{"formula": "MoPdPt", "sg": "Cmme", "case": "2 + 2 superlattice", "xc": "DFT-PBEsol", "volume per atom [Å^3/atom]": 15}
{"formula": "ordered In₀.₅Ga₁.₅O₃", "sg": "Cm, #8", "xc": "DFT-r2SCAN", "volume per atom [Å^3/atom]": 12}
{"formula": "Ag₂BaSrZn₂", "sg": "P3̄m1, #164", "xc": "DFT-PBEsol", "volume per atom [Å^3/atom]": 26}
{"formula": "Bi₂CrS₄", "sg": "P2₁/m, #11", "xc": "r2SCAN+rVV10", "volume per atom [Å^3/atom]": 23}
{"formula": "Mg2Zr3O8", "sg": "C2/m", "xc": "DFT-r2SCAN", "volume per atom [Å^3/atom]": 13}
{"formula": "MnPt3Ni4", "sg": "P4/mmm", "case": "+0.5% biaxial strain in the (001) plane", "xc": "DFT-r2SCAN", "remark": "not the ground state; doubtful", "volume per atom [Å^3/atom]": 13}
{"formula": "Hg5S3Se2", "sg": "Cm", "case": "+1.6% uniaxial strain along [010]", "xc": "Stillinger-Weber (force field)", "volume per atom [Å^3/atom]": 26}
{"formula": "ordered In₀.₄Al₀.₆P", "sg": "I4̄m2, #119", "case": "1 GPa", "xc": "DFT-PBEsol", "volume per atom [Å^3/atom]": 22}
{"formula": "InLi₂Pt", "sg": "F4̄3m, #216", "xc": "r2SCAN+rVV10", "volume per atom [Å^3/atom]": 16}
{"formula": "Ge₂Pt₂STe", "sg": "P2₁, #4", "xc": "DFT-PBEsol", "volume per atom [Å^3/atom]": 19}
{"formula": "Rb2Bi4Se7", "sg": "P21/m", "xc": "r2SCAN+rVV10", "volume per atom [Å^3/atom]": 32}
{"formula": "CaGeNi", "sg": "C2/m, #12", "xc": "DFT-r2SCAN", "volume per atom [Å^3/atom]": 20}